Computed values

Mn6N (P-31m) by r2SCAN+rVV10 → unit-cell volume 68.16 Å³, number of atoms in the cell 7
LuFeCo (Imma) by r2SCAN → volume of the conventional unit cell (Z = 4) 183.0 Å³, volume per atom 15.25 Å³
GeSb2STe3 (R3m) by r2SCAN+rVV10 → cell volume V (hexagonal axes) 613.8 Å³, number of formula units Z 3
CaCdI4 (P2/m) by PET-MAD-S 1.6+D3(BJ) (machine-learned potential) → unit cell volume (6 atoms) 225.7 Å³